Simulation summary

At the r2SCAN level, CaFe2O4-type BaDy2O4 (at 600 kelvin) shows a median group speed of heat-carrying modes in the direction of poorest heat conduction of 2.0 km/s and a median relaxation time τ of the heat carriers in the most thermally resistive direction of 11 ps. At the r2SCAN level, Ba3P3N7 (P2/c) (at 600 K) shows a median group velocity of heat-carrying phonons along the direction of highest thermal conductivity of 2.3 km/s and a median lifetime of phonons carrying heat along the best-conducting direction of 12 ps. According to r²SCAN+rVV10, GaSiSe (R-3m) (at 300 K) has a median group velocity of heat-carrying phonons along the direction of highest thermal conductivity of 2.1 km/s and a median lifetime of phonons carrying heat along the best-conducting direction of 69 ps. According to r²SCAN+rVV10, BSeF (No. 160) (at 600 kelvin) has a median group velocity of heat-carrying phonons of 3.7 km/s. At the r2SCAN level, BaBiO(BO3) (No. 12) (at 300 kelvin) shows a median group speed of heat-carrying modes in the direction of poorest heat conduction of 1.2 km/s and a median relaxation time τ of the heat carriers in the most thermally resistive direction of 8.5 ps. At the r²SCAN+rVV10 level, Te (R-3) (at 300 K) shows a median group speed of heat-carrying modes in the direction of poorest heat conduction of 0.81 km/s and a median relaxation time τ of the heat carriers in the most thermally resistive direction of 12 ps. According to r²SCAN+rVV10, SnTe (tin telluride) (No. 62) (at 300 kelvin) has a median group velocity of heat-carrying phonons along the direction of highest thermal conductivity of 1.1 km/s and a median lifetime of phonons carrying heat along the best-conducting direction of 8.9 ps. At the r2SCAN level, Rb2Ni3S4 (rubidium nickel sulfide) (No. 69) (at 600 kelvin) shows a median group velocity of heat-carrying phonons along the direction of highest thermal conductivity of 1.8 km/s and a median lifetime of phonons carrying heat along the best-conducting direction of 2.6 ps. According to r2SCAN, Ag2CuF6 (silver copper fluoride) (No. 14) (at 300 kelvin) has a median group velocity of heat-carrying phonons along the direction of highest thermal conductivity of 1.5 km/s and a median lifetime of phonons carrying heat along the best-conducting direction of 2.9 ps. According to r2SCAN, PrB2O4Cl (No. 2) (at 600 kelvin) has a median group velocity of heat-carrying phonons along the direction of highest thermal conductivity of 4.3 km/s and a median lifetime of phonons carrying heat along the best-conducting direction of 0.41 ps. According to r2SCAN, berlinite (AlPO4) (P3121) (at 300 K) has a median group speed of heat-carrying modes in the direction of poorest heat conduction of 2.2 km/s. At the r2SCAN level, ZrSi2 (zirconium silicide) (No. 63) (at 600 kelvin) shows a median group speed of heat-carrying modes in the direction of poorest heat conduction of 3.4 km/s and a median relaxation time τ of the heat carriers in the most thermally resistive direction of 11 ps. At the r²SCAN+U level, ScV2O6 (scandium vanadium oxide) (No. 8) (at 300 kelvin) shows a median group speed of heat-carrying modes in the direction of poorest heat conduction of 1.8 km/s and a median relaxation time τ of the heat carriers in the most thermally resistive direction of 2.4 ps. At the r2SCAN level, CdSO4 (Cmcm) (at 300 K) shows a median group velocity of heat-carrying phonons of 2.3 km/s. At the r²SCAN+rVV10 level, PtSe2 (R-3m) (at 300 K) shows a median group speed of heat-carrying modes in the direction of poorest heat conduction of 1.0 km/s and a median relaxation time τ of the heat carriers in the most thermally resistive direction of 87 ps. According to r²SCAN+U, MgCrF4 (magnesium chromium fluoride) (No. 15) (at 300 kelvin) has a median group velocity of heat-carrying phonons along the direction of highest thermal conductivity of 2.2 km/s and a median lifetime of phonons carrying heat along the best-conducting direction of 3.8 ps. According to r2SCAN, KAsO2 (No. 57) (at 300 kelvin) has a median group speed of heat-carrying modes in the direction of poorest heat conduction of 1.4 km/s and a median relaxation time τ of the heat carriers in the most thermally resistive direction of 12 ps. According to r2SCAN, SrTiSi2O7 (No. 63) (at 300 kelvin) has a median group velocity of heat-carrying phonons along the direction of highest thermal conductivity of 2.9 km/s and a median lifetime of phonons carrying heat along the best-conducting direction of 1.9 ps. At the r²SCAN+rVV10 level, ScH2Br (No. 166) (at 300 kelvin) shows a median group velocity of heat-carrying phonons along the direction of highest thermal conductivity of 2.4 km/s and a median lifetime of phonons carrying heat along the best-conducting direction of 6.0 ps. According to r²SCAN+rVV10, ordered HfSe0.5S1.5 (No. 164) (at 600 kelvin) has a median group speed of heat-carrying modes in the direction of poorest heat conduction of 1.4 km/s and a median relaxation time τ of the heat carriers in the most thermally resistive direction of 40 ps. At the r2SCAN level, CaPtGeO6 (P-31c) (at 600 K) shows a median group speed of heat-carrying modes in the direction of poorest heat conduction of 1.8 km/s and a median relaxation time τ of the heat carriers in the most thermally resistive direction of 6.6 ps. According to r2SCAN, Ca2Bi2O2S3 (C2/m) (at 300 K) has a median group velocity of heat-carrying phonons along the direction of highest thermal conductivity of 1.9 km/s and a median lifetime of phonons carrying heat along the best-conducting direction of 4.6 ps. According to r²SCAN+rVV10, Mo2TeSeS2 (P3m1) (at 300 K) has a median group speed of heat-carrying modes in the direction of poorest heat conduction of 1.4 km/s and a median relaxation time τ of the heat carriers in the most thermally resistive direction of 100 ps. According to r²SCAN+rVV10, Tl2Sc2TeS6 (No. 12) (at 300 kelvin) has a median group speed of heat-carrying modes in the direction of poorest heat conduction of 1.2 km/s and a median relaxation time τ of the heat carriers in the most thermally resistive direction of 12 ps. According to r2SCAN, Pt2AlCrO8 (platinum aluminum chromium oxide) (No. 71) (at 300 kelvin) has a median group speed of heat-carrying modes in the direction of poorest heat conduction of 2.5 km/s and a median relaxation time τ of the heat carriers in the most thermally resistive direction of 25 ps. According to r2SCAN, HgAs2O6 (No. 162) (at 300 kelvin) has a median group velocity of heat-carrying phonons along the direction of highest thermal conductivity of 2.3 km/s and a median lifetime of phonons carrying heat along the best-conducting direction of 3.3 ps. According to r²SCAN+rVV10, SnS2 (tin sulfide) (No. 166) (at 600 kelvin) has a median group velocity of heat-carrying phonons along the direction of highest thermal conductivity of 2.7 km/s and a median lifetime of phonons carrying heat along the best-conducting direction of 6.8 ps. According to r2SCAN, BaAs2O6 (P63/mcm) (at 600 K) has a median group speed of heat-carrying modes in the direction of poorest heat conduction of 2.2 km/s and a median relaxation time τ of the heat carriers in the most thermally resistive direction of 9.0 ps. At the r2SCAN level, LiNbO2 (lithium niobium oxide) (No. 160) (at 300 kelvin) shows a median group speed of heat-carrying modes in the direction of poorest heat conduction of 4.2 km/s and a median relaxation time τ of the heat carriers in the most thermally resistive direction of 10 ps. At the r²SCAN+rVV10 level, Nb3SeI3Br4 (No. 156) (at 300 kelvin) shows a median group speed of heat-carrying modes in the direction of poorest heat conduction of 1.3 km/s and a median relaxation time τ of the heat carriers in the most thermally resistive direction of 34 ps. At the r²SCAN+U level, AgCrF6 (P-1) (at 300 K) shows a median group speed of heat-carrying modes in the direction of poorest heat conduction of 1.5 km/s and a median relaxation time τ of the heat carriers in the most thermally resistive direction of 4.8 ps. According to r²SCAN+rVV10, GeSbP (No. 6) (at 300 kelvin) has a median group speed of heat-carrying modes in the direction of poorest heat conduction of 1.3 km/s and a median relaxation time τ of the heat carriers in the most thermally resistive direction of 72 ps.